Simulation summary

Q: What does r2SCAN give for Y4GaSe3 (Pm-3m, no. 221)?
A: The CIE L* is 64, the CIELAB a* is 7, the color parameter b* is -1 and the C* (CIELAB color) is 7.

Q: What does r2SCAN+rVV10 with HSE06 band edges give for IrO2(100) on a rhombohedral Ga2O3(10-11) substrate (remark: this method failed a lab check: a barrier's change between two metals on one substrate)?
A: The n-type Schottky barrier is 1.88 eV and the p-type Schottky barrier is 2.76 eV.

Task: estimate the r2SCAN result for Ca2Rh2ZnAl (Ibam, no. 72).
Answer: DOS(EF) 0.43 per eV per atom

Q: What does AM05 give for a (10-10) slab of CaY2Cu6 (P6/mmm, no. 191) (12.5 Å thick film) (remark: doubtful)?
A: The near-Fermi-level density of states (DOS, window half-width ≈ 0.2 eV) is 0.633 states/eV per atom.